Calculated properties

With r2SCAN, we obtain for CPV2 MAX phase a dω_max/dP of 4.0 cm-1/GPa, a mode Grüneisen parameter of the highest-frequency phonon of 1.48, a lowest mode Grüneisen constant from 50 cm-1 upwards of 1.1 and a bulk modulus of 236 GPa.
With r2SCAN+rVV10, we obtain for AgCd2InS4 (I-42m) a dω_max/dP of 5.8 cm-1/GPa, a mode Grüneisen parameter of the highest-frequency phonon of 1.14, a lowest mode Grüneisen constant from 50 cm-1 upwards of -1.1 and a bulk modulus of 63 GPa.
With r2SCAN+rVV10, we obtain for In2SSn (I-42d) a dω_max/dP of 10.1 cm-1/GPa, a mode Grüneisen parameter of the highest-frequency phonon of 1.99, a lowest mode Grüneisen constant from 50 cm-1 upwards of -0.4 and a bulk modulus of 46 GPa.
Calculations on Heusler Co2GaNb with r2SCAN yield a dω_max/dP of 2.0 cm-1/GPa, a mode Grüneisen parameter of the highest-frequency phonon of 1.80, a lowest mode Grüneisen constant from 50 cm-1 upwards of 1.8 and a bulk modulus of 205 GPa.
With r2SCAN, we obtain for AgAsIrO6 (P-31c) a dω_max/dP of 1.0 cm-1/GPa, a mode Grüneisen parameter of the highest-frequency phonon of 0.11, a lowest mode Grüneisen constant from 50 cm-1 upwards of -0.24 and a bulk modulus of 72 GPa.
Calculations on Ir2Ni (Immm) with r2SCAN yield a dω_max/dP of 2.1 cm-1/GPa, a mode Grüneisen parameter of the highest-frequency phonon of 3.13, a lowest mode Grüneisen constant from 50 cm-1 upwards of 1.9 and a bulk modulus of 328 GPa.
Calculations on LaO4SrV (I4mm) with r2SCAN+U yield a dω_max/dP of 8.9 cm-1/GPa, a mode Grüneisen parameter of the highest-frequency phonon of 2.16, a lowest mode Grüneisen constant from 50 cm-1 upwards of 0.88 and a bulk modulus of 153 GPa.
With r2SCAN+U, we obtain for BaCaCrF7 (P2/c) a dω_max/dP of 7.0 cm-1/GPa, a mode Grüneisen parameter of the highest-frequency phonon of 0.73, a lowest mode Grüneisen constant from 50 cm-1 upwards of -0.3 and a bulk modulus of 65 GPa.